First-principles data

[DFT (r2SCAN)] SiC (silicon carbide) (space group P42/mnm, no. 136), +0.8% (001) biaxial strain: strain component in the direction normal to (001) = -0.232 %
[DFT-PBEsol] FeCo2Ga3 (space group P4/mmm), +3% biaxial strain in the (001) plane: strain component in the direction normal to (001) = -2.767 %
[DFT-PBEsol] Fe4CoGa5 (space group P4/mmm), +1% biaxial strain in the (001) plane: strain component in the direction normal to (001) = -1.129 %
[hybrid DFT (HSE06)] KRb3Sr4Bi4 (space group I4mm), +2.4% biaxial strain in the (001) plane: strain component in the direction normal to (001) = -2.244 %
[DFT (r2SCAN)] V2ScYO8 (space group I-4, no. 82), +1.5% (001) biaxial strain: strain component in the direction normal to (001) = -1.383 %
[DFT (r2SCAN)] CuZn2 (space group P4/nmm, no. 129), -3.6% (001) biaxial strain: strain component in the direction normal to (001) = 6.750 %
[DFT (r2SCAN)] Ga3P2Sb (space group I-4m2), +0.8% biaxial strain in the (001) plane: strain component in the direction normal to (001) = -0.689 %